Calculated properties

We ran DFT (r2SCAN) on a (100)-oriented HgNiDy₄ surface in F-43m (no spin) and found that its surface energy is 1.22 J/m².
When Li2PbRh2O6 in C2/m is calculated with DFT (r2SCAN), the energy above hull is 77 meV/atom, the cohesive energy is 4.38 eV/atom, the density is 6.76 g/cm³ and the formation energy with spin-orbit coupling is -1.275 eV/atom.
We ran DFT (r2SCAN) on HfNp₃Rb₂O₁₂ in R-3m and found that its electron mass (in the ab plane) is 2.1 m_e.
We ran DFT (r2SCAN) on KLuMnS3 in Cmcm and found that its electron density of states mass is 5.1 m_e, its effective density of conduction states at 300 K is 2.9e+20 per cm³, its distance to the next conduction band of its spin is 0.04 eV, its hole mass is 3.3 m_e, its hole density of states mass is 6.0 m_e and its effective density of valence states at 300 K is 3.7e+20 per cm³.
We ran hybrid DFT (HSE06) on wurtzite beryllium telluride and found that its lowest optical phonon at the zone centre (negative if imaginary) is 70.58 cm⁻¹.
When AlInNi₂Co₂Mn₂ in P-4m2 is calculated with r²SCAN+SOC, the spin magnetisation is 1.17 T.
When In(IO3)3 in R-3 is calculated with r²SCAN+rVV10, the electron density of states mass is 1.0 m_e, the effective density of conduction states at 300 K is 2.5e+19 per cm³, the distance to the next conduction band is 0.67 eV, the hole mass is 5.5 m_e, the hole density of states mass is 12 m_e and the effective density of valence states at 300 K is 1e+21 per cm³.
When CuTi4S8 in F-43m is calculated with DFT (r2SCAN), the reflectance (450 nm) is 29 %, the reflectance (550 nm) is 38 %, the reflectance (633 nm) is 32 % and the reflectance (650 nm) is 35 %.
We ran DFT (r2SCAN) on IrRu₄Y₂B₄ in Fmmm and found that its mean interband ε2 from 800 to 2500 nm is 37.
We ran DFT (r2SCAN) on europous oxide (EuO) in Fm-3m and found that its nearest neighbours (Eu–O) is 2.52 Å.
When Zn₆VO₁₆P₃ in P1 is calculated with r²SCAN shifted to the HSE06 gap, the refractive index at long wavelengths is 1.71, the electronic permittivity is 2.92, the refractive index at 589 nm is 1.73, the birefringence at long wavelengths is 0.048, the birefringence at 589 nm is 0.052 and the Abbe number is 43.
We ran DFT (LDA) on Al₅Ag₃ in Pmmm (on the lattice of Ag3Sn5) and found that its density of states within about 0.2 eV of the Fermi level is 0.456 states/eV per atom.
When Pd2Au3Zn4 in C2/m is calculated with DFT (r2SCAN), the volume is 15.1 Å³ per atom.
When PbRe2O6 in R-3m is calculated with DFT (r2SCAN), the volume is 13.0 Å³ per atom.
When ZnRu₂Ce₂ in Immm is calculated with MACE-MPA-0 (machine-learned potential), the energy of formation is -0.37 eV per atom.
When amorphous As31Si13Se56 is calculated with r²SCAN+rVV10 (remark: a learned potential made the glass), the mean Born charge (As) is 1.09 e, the mean Born charge (Se) is -1.16 e and the mean Born charge (Si) is 2.37 e.
We ran r²SCAN+SOC on CsAgPS3 in C2/m and found that its r2SCAN gap with the coupling is 2.25 eV.
We ran r²SCAN with HSE06 band edges on an aluminum-for-beryllium substitution (Al_{Be}) in chalcopyrite SnBeAs₂ (in the growth that favours it most) and found that its formation energy with Fermi level at valence band top (charge +1) is -0.30 eV and its formation energy with Fermi level at valence band top (charge 0) is 1.01 eV.
When C₈H₈FNO in Cc is calculated with r²SCAN+rVV10 shifted to the HSE06 gap, the refractive index at long wavelengths is 1.72, the electronic permittivity is 2.96, the refractive index at 589 nm is 1.77, the birefringence at long wavelengths is 0.126, the birefringence at 589 nm is 0.129 and the Abbe number is 21.
When Ir₅Ru₂Fe₂ in C2/m is calculated with DFT (r2SCAN), the states at Fermi level with spin-orbit coupling is 0.77 per eV per atom and the cohesive energy with spin-orbit coupling is 5.96 eV/atom.
We ran DFT (r2SCAN) on Al₅C₃N in P6₃/mmc (at 600 K) and found that its lattice thermal conductivity within one 100 nm grain (a) is 7.1 W/(m K), its lattice thermal conductivity within one 100 nm grain (b) is 7.1 W/(m K) and its lattice thermal conductivity within one 100 nm grain (c) is 5.8 W/(m K).
When Cu(111) [Fm-3m] on SiO₂(101) [I-42d] is calculated with r²SCAN+rVV10 (remark: this method failed a lab check: work of separation), the work of separation is 0.886 J/m².
We ran r²SCAN+rVV10 with HSE06 band edges on HfTe₃(10-1) [P2₁/m]/CeO₂(110) [Fm-3m] (remark: this method failed a lab check: a barrier's change between two metals on one substrate) and found that its electron barrier is 0.835 eV and its hole barrier is 2.64 eV.
When the neutral arsenic vacancy (V_{As}) (next to 2 Ga and 2 In) in Ga₃In₂PAs₄ in Cm (30-atom cell, from the pure elements) is calculated with DFT-PBEsol (remark: doubtful), the defect formation energy is 2.48 eV.